DFT results

DFT (r2SCAN) run on monoclinic Cu3Zn(P2O7)2 in P21/c finished: volume of the conventional unit cell = 489.3 Å³, number of atoms in the cell = 44